| Crystal | Space group | Theory | Remark | Result |
|---|---|---|---|---|
| Zn2Au4Ce | I4/mmm | r²SCAN | the magnetic order is undecided | magnetic moment 0.00 μB per formula unit |
| α-W2YbKO8 | - | revPBE | - | total magnetic moment per formula unit 1.00 μB |
| SnY3N | P63/mmc | r²SCAN | - | total spin moment per formula unit 1.39 μB |
| Ru2ZrN | P4/nmm | HSE12s | another spin order may be lower | total spin moment 2.74 μB/formula unit |
| RbSbF6 | R-3 | r²SCAN | - | net magnetic moment 0.00 μB per formula unit |
| Ni2Co2SiGe | P-6m2 | r²SCAN | another spin order may be lower | net magnetic moment 2.51 μB/formula unit |
| L12 Co3Ti | Pm-3m | PW91 | - | magnetic moment 0.00 μB/formula unit |
| CoPa2Sb4 | P-4m2 | r2SCAN+rVV10 | - | total spin moment per formula unit 0.00 μB |
| Pd3In7 | Im-3m | r²SCAN | - | magnetic moment 0.00 μB per formula unit |
| MnTb2Se4 | Pnma | r²SCAN | 4f moments left out | magnetic moment 0.00 μB per formula unit |
| PbCaSiO5 | C2/c | r²SCAN | - | net moment 0.00 μB/formula unit |
| cubic perovskite SrCoO3 | Pm-3m | r²SCAN | - | total magnetic moment 3.02 μB per formula unit |
| InAlSnO4 | Pnma | r2SCAN+rVV10 | - | net magnetic moment 0.00 μB per formula unit |
| CuLi2Ge | F-43m | r²SCAN | - | total spin moment 0.00 μB per formula unit |
| RuCoSi | P4/nmm | mBEEF | other calculations of this phase find no net moment | magnetic moment 1.01 μB/formula unit |
| SnAl2ZnO6 | P-1 | r2SCAN+rVV10 | - | net moment per formula unit 0.00 μB |